Simulation summary

Calculations on the RbLiWO4(100) surface [I-4, tetragonal] (d_slab = 5.8 Å) with HSE06 hybrid DFT yield a surface EA of 1.09 eV.
With r²SCAN+rVV10, we obtain for a sheet of PbSnS2 [P21/c, monoclinic] (thickness 1 layer) a surface EA of 2.76 eV.